Computed values

Ni3Cu2 (space group R-3m, no. 166) by DFT (r2SCAN) => energy above the ground-state hull 20 meV per atom, crystal binding energy relative to isolated atoms 4.33 eV/atom, DOS at the Fermi level 0.67 per eV per atom, unrenormalised electronic heat capacity coefficient 7.85 mJ/(mol K²), crystal density 9.28 g/cm³
Ge4SeS3 (space group P-1, no. 2) by r2SCAN+rVV10 => lattice vibrational entropy at 50 K 36.0 J/(mol K), lattice vibrational entropy at 100 K 100.0 J/(mol K), lattice vibrational entropy at 200 K 204.8 J/(mol K), lattice vibrational entropy at 298 K 276.8 J/(mol K), lattice vibrational entropy at 600 K 411.2 J/(mol K), lattice vibrational entropy at 1000 K 512.0 J/(mol K)
Cu3AgPb2S4Se2 (space group P1, no. 1), cell parameters taken from Cu3AgSn2S4Se2 by PBEsol+DMFT => Sommerfeld coefficient γ 17.63 mJ/(mol K²)
Mg3TiPt4 (space group P4/mmm) by DFT (r2SCAN) => energy above the ground-state hull 10 meV per atom, crystal binding energy relative to isolated atoms 5.00 eV/atom, DOS at the Fermi level 0.40 per eV per atom, unrenormalised electronic heat capacity coefficient 7.44 mJ/(mol K²), crystal density 12.07 g/cm³, spin-orbit-corrected formation energy per atom -0.900 eV/atom
RhIn2 (space group P4/mmm, no. 123) by PBEsol+DMFT => Sommerfeld coefficient γ 3.552 mJ/(mol K²)
ZrIrAl (space group Amm2, no. 38) by DFT (r2SCAN) => energy above the ground-state hull 125 meV per atom, crystal binding energy relative to isolated atoms 6.37 eV/atom, DOS at the Fermi level 0.62 per eV per atom, unrenormalised electronic heat capacity coefficient 4.38 mJ/(mol K²), crystal density 10.17 g/cm³, spin-orbit-corrected formation energy per atom -0.900 eV/atom
BeInAsTe (space group R3m, no. 160) by r2SCAN+rVV10, harmonic, at constant volume => molar heat capacity at constant volume at 298 K (harmonic, r²SCAN) 89.6 J/(mol K)
Co4SnSi7 (space group P-43m, no. 215) by PET-OMAD-S (machine-learned potential) => directionally averaged linear coefficient of thermal expansion (CTE) at 300 K 9.367 10⁻⁶/K, macroscopic Grüneisen parameter at 300 K 1.665, constant-pressure heat capacity at 300 K 264.4 J/(mol K), S(298.15 K) 273.8 J/(mol K)
HfZrInC (space group P-3m1, no. 164) by DFT (r2SCAN) => energy above the ground-state hull 2 meV per atom, crystal binding energy relative to isolated atoms 6.34 eV/atom, DOS at the Fermi level 0.24 per eV per atom, unrenormalised electronic heat capacity coefficient 2.32 mJ/(mol K²), crystal density 9.15 g/cm³, spin-orbit-corrected formation energy per atom -0.827 eV/atom
Fe2NiZnC (space group P4/mmm, no. 123) by PBEsol+DMFT => Sommerfeld coefficient γ 69.85 mJ/(mol K²)
SmRh2B2C (space group I4/mmm) by PBEsol+DMFT => Sommerfeld coefficient γ 4.458 mJ/(mol K²)
HfTiCSb (space group P-6m2) by PBEsol+DMFT => Sommerfeld coefficient γ 5.788 mJ/(mol K²)